ZrAl2Mn3 (space group P4/mmm) by r2SCAN meta-GGA -> unit cell volume 94.31 Å³, number of formula units Z 1